Compound, Symmetry, Method, Result
Pb4Zr3TiO12 (lead zirconium titanium oxide), No. 1, DFT (r2SCAN), minimum Ti–O interatomic distance 1.87 Å; minimum Zr–O interatomic distance 2.01 Å; minimum Pb–O interatomic distance 2.42 Å
CsNaAl2I8 (cesium sodium aluminum iodide), No. 147, r2SCAN+rVV10, minimum Al–I interatomic distance 2.54 Å; minimum Na–I interatomic distance 3.16 Å; minimum Cs–I interatomic distance 4.23 Å
ordered Sr1.25Ca0.75Si, No. 6, DFT (r2SCAN), minimum Ca–Si interatomic distance 3.01 Å; minimum Sr–Si interatomic distance 3.13 Å
Zr-Nb-Pd compound Zr4NbPd3, No. 123, DFT (r2SCAN), minimum Zr–Pd interatomic distance 2.87 Å; minimum Zr–Nb interatomic distance 2.94 Å
NbPt12Zn3, P4/mmm, DFT (r2SCAN), minimum Pt–Zn interatomic distance 2.72 Å; Pt–Pt nearest-neighbor distance 2.75 Å; minimum Nb–Pt interatomic distance 2.77 Å
Na2Rb2TeS, No. 99, r2SCAN+rVV10, minimum Na–S interatomic distance 2.87 Å; minimum Na–Te interatomic distance 3.07 Å; minimum Rb–S interatomic distance 3.40 Å; minimum Rb–Na interatomic distance 3.52 Å
AlTa2O6 (aluminum tantalum oxide), No. 136, DFT (r2SCAN), minimum Al–O interatomic distance 1.87 Å; minimum Ta–O interatomic distance 2.00 Å
Na2U2HfTe6 (sodium uranium hafnium telluride), No. 12, r2SCAN+rVV10, minimum Hf–Te interatomic distance 2.92 Å; minimum U–Te interatomic distance 3.13 Å; minimum Na–Te interatomic distance 3.17 Å
V2CrAl, P4/mmm, DFT (r2SCAN), minimum V–Cr interatomic distance 2.56 Å; minimum V–Al interatomic distance 2.68 Å
Rb4U3NpO12 (rubidium uranium neptunium oxide), No. 229, r2SCAN+U, minimum Np–O interatomic distance 2.16 Å; minimum U–O interatomic distance 2.17 Å; minimum Rb–O interatomic distance 3.06 Å
Yb2Ba3O5Te, No. 123, DFT (r2SCAN), minimum Yb–O interatomic distance 2.08 Å; minimum Ba–O interatomic distance 2.72 Å; minimum Ba–Te interatomic distance 3.65 Å
Ag2ZnGeS4, Pmn21, DFT (r2SCAN), minimum Ge–S interatomic distance 2.21 Å; minimum Zn–S interatomic distance 2.31 Å; minimum Ag–S interatomic distance 2.52 Å